Q: What does DFT (r2SCAN) give for VGe₂ (0001) in #180 (VGe₂-terminated, with VGe₂ beneath)?
A: The directionally averaged tensile surface stress is 1.2 N/m.

Task: estimate the DFT-PBEsol result for LiPF6 in Fm-3m.
Answer: softest optical mode frequency at q = 0 (negative if unstable) -54.26 cm⁻¹, average ε∞ 1.834, mean long-wavelength refractive index 1.354 and ne − no 0.000

Q: What does DFT-PBEsol give for Li₂NaN₉ in #12?
A: The frequency of the highest optical mode at Γ in the computed cell is 2191 cm⁻¹ and the mixing enthalpy with respect to C2/m LiN₃ and C2/m NaN₃ is 8.239 meV/atom.

Task: estimate the DFT (r2SCAN) result for IrNaK₂F₆ in #225.
Answer: mean atomic volume 15 Å³ per atom

Q: What does DFT (r2SCAN) give for ZrSrF₆ in #67?
A: The mean atomic volume is 14 Å³ per atom.

Q: What does r2SCAN+U shifted to the HSE06 gap give for Rh₂CoGeO₆ in #146?
A: The ordinary refractive index at 589 nm is 2.70 and the n (E ∥ c, λ = 589 nm) is 2.79.

Task: estimate the hybrid DFT (HSE06) result for Al₂RhFe in #123.
Answer: density of states within about 0.2 eV of the Fermi energy 0.231 states/eV per atom, spin polarization near the Fermi level -26.88 %, G_VRH 134.4 GPa, E_Hill 326.1 GPa, elastic constant C11 360.2 GPa and elastic constant C12 92.25 GPa

Task: estimate the optPBE-vdW result for the (001) surface of CaCrO3 in Pnma (10.5 Å film) (remark: not the ground state; doubtful: it includes the strain energy of another functional's geometry).
Answer: surface energy per unit area 1.2 J m⁻²

Q: What does DFT (r2SCAN) give for Ga₉Ni₂Sr₃ in #71?
A: The electronic DOS at the Fermi energy is 0.42 per eV per atom.

Q: What does DFT (r2SCAN) give for PdNi₃Si₄ (120) in #25 (PdNi3Si4-terminated, with PdNi3Si4 beneath)?
A: The WF is 4.8 eV.

Q: What does DFT (r2SCAN) give for V₂H in #141?
A: The Drude plasma energy is 5.2 eV, the Fermi velocity vF (rms) is 0.37 ×10⁶ m/s, the logarithmic moment ωln of the Eliashberg function is 23 meV, the root-mean-square phonon energy ħω_2 weighted by electron–phonon coupling is 31 meV, the electron-phonon coupling constant λ times mean square phonon energy is 660 meV² and the phonon energy at which the cumulative electron-phonon coupling λ(ω) reaches half its total is 26 meV.

Task: estimate the DFT (r2SCAN) result for Ga₃PtY₃Ge₂ in #189.
Answer: ε″ (interband, 0.5 eV) 26, ε″ (interband, 0.75 eV) 21, ε″ (interband, 1 eV) 12, ε″ (interband, 1.25 eV) 17, ε″ (interband, 1.5 eV) 21 and ε″ (interband, 2 eV) 23

Task: estimate the MACE-MPA-0 (machine-learned potential) result for CoAuCu4Sn6 in P-3m1 (remark: without LO-TO splitting).
Answer: highest Γ-point phonon frequency 204 cm⁻¹

Q: What does r2SCAN+SOC give for PtS in P42/m (remark: The undoped crystal's own electrons and holes change the coefficient by 10 μV/K or more up to 10¹⁹ per cm³ at 600 K and up to 10²⁰ at 900 K, and the second set's often at heavier doping and lower temperature too. Those values, of which some even have their sign reversed, hang on the gap, and on giving electrons and holes the same relaxation time. r2SCAN usually makes a gap too narrow. HSE06 gives these bands a gap of 1.19 eV)?
A: The thermopower S (undoped, T = 300 K) is -136 uV/K, the thermopower S (undoped, T = 600 K) is -94 uV/K and the thermopower S (undoped, T = 900 K) is -77 uV/K.

Task: estimate the DFT (r2SCAN) result for Sn₂Au₂Sr in #11.
Answer: reflectance at a wavelength of 450 nm 46 %, reflectance at a wavelength of 550 nm 47 %, reflectance at a wavelength of 633 nm 58 % and reflectance at a wavelength of 650 nm 60 %

Task: estimate the HSE06+SOC result for conduction-band electrons in Al₂Sr₃Ge₂ in #71.
Answer: maximum S²σ/τ at room temperature 0.021 ×10¹⁰ W/(m K² s), maximum S²σ/τ at 600 K 0.14 ×10¹⁰ W/(m K² s) and maximum S²σ/τ at 900 K 0.46 ×10¹⁰ W/(m K² s)